| Crystal | Symmetry | Functional | Result |
|---|---|---|---|
| CaAu10Ga2 | Fmmm | DFT-r2SCAN | field gradient Vzz (Ca) 2.22 ×10²¹ V/m²; field gradient's asymmetry (Ca) 0.19; quadrupole coupling size (Ca) 2.19 MHz; highest NQR line (Ca) 0.468 MHz; field gradient Vzz (Ga) 2.82 ×10²¹ V/m²; field gradient's asymmetry (Ga) 0.29 |
| AuCu3Pd2 | No. 123 | DFT-r2SCAN | field gradient Vzz (Pd) 0.04 ×10²¹ V/m² |